DFT results

SiO₂ (101) (I-42d)/CsS (011) by r2SCAN+rVV10 with HSE06 band edges → VBM of SiO₂ relative to CsS -5.70 eV, CBM of SiO₂ relative to CsS -0.576 eV
monolayer h-BN in contact with ZrN (100) by r2SCAN+rVV10 → unrelaxed separation energy per unit area 0.520 J m⁻², interlayer distance 3.113 Å, work function Φ of the contact 2.146 eV, ΔE_vac on adding the sheet -0.298 eV
lanthanum nickel indium sulfide La₃NiInS₇ (space group P6₃) by r2SCAN and HSE06 (remark: signs depend on the cell's orientation) → piezoelectric coefficient d14 -1.5 pC/N, piezoelectric coefficient d15 1.7 pC/N, piezoelectric coefficient d31 7.3 pC/N, piezoelectric coefficient d33 -20.5 pC/N
NbTaAlLaO₈ (space group P2) by DFT (LDA) (remark: doubtful: it includes the strain energy of another functional's geometry) → alloy formation enthalpy from the P2 parent compounds LaAlTa₂O₈ and LaAlNb₂O₈ -1.688 meV atom⁻¹
AgAsOS (space group P21) by DFT (r2SCAN) → electron effective mass 0.72 mₑ
magnesium iron fluoride MgFeF₄ (space group Cmmm) by r2SCAN+U → volume per atom 11.6 Å^3/atom
WMoTeS3 (space group P3m1) by hybrid DFT (HSE06) → calculated band gap including spin-orbit coupling 0.00 eV
Sr3Ga3Ge2TaO14 (space group P321), holes by HSE06 with spin–orbit coupling → max. power factor/τ (T = 300 K) 14 ×10¹⁰ W/(m K² s), max. power factor/τ (T = 600 K) 14 ×10¹⁰ W/(m K² s), max. power factor/τ (T = 900 K) 13 ×10¹⁰ W/(m K² s)